TiAg2Au in Fmmm, #69 by DFT (LDA) → total magnetic moment 0.00 μB/formula unit
KCeTiO4 in P4/nmm, #129 by r2SCAN+U (remark: the magnetic order is undecided) → total magnetic moment 1.00 μB/formula unit
Rh3Co2Ni in R32, #155 by DFT (LDA) (remark: another spin order may be lower) → total magnetic moment 5.3 μB/formula unit
YIn(PO4)2 in I-4m2, #119 by DFT (r2SCAN) → total magnetic moment 0.00 μB/formula unit
YTeSeS in Cmcm, #63 by r2SCAN+rVV10 → total magnetic moment 0.00 μB/formula unit
K13Fe17O32 in I-4, #82 by hybrid DFT (HSE06) (remark: the magnetic order is undecided) → total magnetic moment 5.00 μB/formula unit
Mn(SH)Br in Pmn21 by r2SCAN+rVV10 → total magnetic moment 0.00 μB/formula unit
Cs4Bi2O5 in P-1, #2 by r2SCAN+rVV10 → total magnetic moment 0.00 μB/formula unit
Fe2Al in P-3m1, #164 by WC → total magnetic moment 4.28 μB/formula unit
TlDy4In3Se8 in P-6m2, #187 by r2SCAN+rVV10 (remark: 4f moments left out) → total magnetic moment 0.00 μB/formula unit
Mn2AlO2F3 in Pc, #7 by r2SCAN+U (remark: the magnetic order is undecided) → total magnetic moment 2.50 μB/formula unit
La6PdI10 in P-1, #2 by r2SCAN+rVV10 → total magnetic moment 0.00 μB/formula unit
FePtGe in F-43m, #216 by DFT (r2SCAN) → total magnetic moment 3.85 μB/formula unit
Na6BP(PO4)2 in Imm2, #44 by r2SCAN+rVV10 → total magnetic moment 0.00 μB/formula unit
Nd2Fe9Al8 in R-3m by DFT (r2SCAN) (remark: 4f moments left out; the magnetic order is undecided) → total magnetic moment 18.75 μB/formula unit
K3Mn2NiO6 in P-1, #2 by DFT (r2SCAN) (remark: another spin order may be lower) → total magnetic moment 7.00 μB/formula unit
CoNiCu in P3m1, #156 by DFT (PBEsol) (remark: other calculations of this phase find no net moment) → total magnetic moment 2.08 μB/formula unit
Fe12NiN4 in Im-3 by DFT (r2SCAN) → total magnetic moment 12.49 μB/formula unit
HgAu2SnTe4 in I-42m, #121 by r2SCAN+rVV10 → total magnetic moment 0.00 μB/formula unit
VRuCuAu in Pmmm, #47 by DFT (PBEsol) (remark: another spin order may be lower) → total magnetic moment 0.91 μB/formula unit
CuBeGaSe3 in Cm by HSE06+D3 → total magnetic moment 0.00 μB/formula unit
NpNiRu in Imma by DFT (r2SCAN) (remark: the magnetic order is undecided) → total magnetic moment 0.00 μB/formula unit
sodium fluoroberyllate (Na2BeF4) in Fddd, #70 by DFT (r2SCAN) → total magnetic moment 0.00 μB/formula unit
Th3Mn9Fe2B4 in P6/mmm, #191 by DFT (r2SCAN) → total magnetic moment 27.67 μB/formula unit